Computed values

formula & symmetry & case & method & remark & theoretical energy band gap [eV] & measured \\
\hline
Ba3Lu2O6 & I4/mmm, tetragonal & - & PBEsol & - & 2.40 & - \\
Ca2CePuN4 & P2/m, monoclinic & - & HSE06 & - & 1.41 & - \\
LiCrUS4 & Imma, orthorhombic & - & r2SCAN & - & 0.00 & - \\
BaHgSbH & P4/nmm, tetragonal & on the lattice of BaHgAsH & HSE06 & doubtful: it relaxed to a cell whose proportions differ from the given one's by over 8% & 0.00 & - \\
α-GeTe & R3m & +1.5% shear strain between [0001] and [1-100] & r2SCAN & - & 0.54 & unstrained GeTe (R3m): optical gap = 0.8 eV (crystalline, approximate absorption edge, probably Burstein-shifted above the true gap) \\
CuInSbS4 & Imma & - & r2SCAN & - & 0.00 & - \\
CMn2 & P-3m1 & on the lattice of CV2 & HSE06 & - & 0.00 & - \\
As2Te2S & R-3m, rhombohedral & - & r2SCAN+rVV10 & - & 0.76 & - \\
La2Pd5P2 & P4/mmm, tetragonal & - & HSE06 & - & 0.00 & - \\
C3H10N9NaO5 & Pc, monoclinic & - & HSE06 & - & 4.08 & - \\
Bi2CF2 & P-3m1 & - & LDA+SOC & doubtful: so small a gap may close between the k-points & 0.06 & - \\
Nb2BC & Amm2 & - & r2SCAN+rVV10 & - & 0.00 & - \\
SrAcNiO4 & I4mm, tetragonal & - & HSE06 & - & 0.00 & - \\
AuAl5Te8 & P-42m, tetragonal & - & HSE06 & - & 1.52 & - \\
TaWCN (11-20) surface & P-6m2, hexagonal & 7.3 Å film & HISS & - & 0.00 & - \\
CaHgO2 & R-3m, rhombohedral & - & an optimally tuned hybrid with spin-orbit coupling & - & 4.54 & - \\